Computed values

Ag3 Cl6 Na1 (Cmmm)
functional: r²SCAN+rVV10
CIELAB lightness L*: 45
colour parameter a*: -6
b*: 7
chroma (C*_ab): 9

Y3Mg3PtAu2 (P-62m)
functional: r2SCAN meta-GGA
CIELAB lightness L*: 83
colour parameter a*: -5
b*: 6
chroma (C*_ab): 8

Ge2 Ni1 Pt3 (Ibam)
functional: r2SCAN meta-GGA
CIELAB lightness L*: 78
colour parameter a*: 1
b*: 5
chroma (C*_ab): 5

In4 Mg3 (I4/mmm)
functional: r2SCAN meta-GGA
CIELAB lightness L*: 95
colour parameter a*: 0.00
b*: 0.00
chroma (C*_ab): 0.00

Pd2 S6 Te1 V3 (P-62m)
functional: r2SCAN meta-GGA
CIELAB lightness L*: 74
colour parameter a*: -3
b*: 5
chroma (C*_ab): 5

La3 Ni1 Pt2 Sn3 (P-62m)
functional: r2SCAN meta-GGA
CIELAB lightness L*: 75
colour parameter a*: 5
b*: 1
chroma (C*_ab): 5

Ba3 Na2 Pd1 (Cmmm)
functional: r2SCAN meta-GGA
CIELAB lightness L*: 82
colour parameter a*: -5
b*: 20
chroma (C*_ab): 21

Sc5ZrIr6 (Immm)
functional: r2SCAN meta-GGA
CIELAB lightness L*: 74
colour parameter a*: 7
b*: 16
chroma (C*_ab): 18

Zr2CoRu (Fm-3m)
functional: r2SCAN meta-GGA
CIELAB lightness L*: 75
colour parameter a*: -1
b*: -3
chroma (C*_ab): 3

Y4MgIr (F-43m)
functional: r2SCAN meta-GGA
CIELAB lightness L*: 80
colour parameter a*: -3
b*: 0.00
chroma (C*_ab): 3

Al2 Pd3 (I4/mmm)
functional: r2SCAN meta-GGA
CIELAB lightness L*: 83
colour parameter a*: 2
b*: 22
chroma (C*_ab): 22

Al1 Sb1 Y2 (Amm2)
functional: r²SCAN+rVV10
CIELAB lightness L*: 68
colour parameter a*: 1
b*: -5
chroma (C*_ab): 5